First-principles data

Crystal, Space group, Method, Remark, Hole eff. mass (directional harmonic avg.) [m_e]
KLi₂P, Pmmn, PBEsol+D3, doubtful, 0.516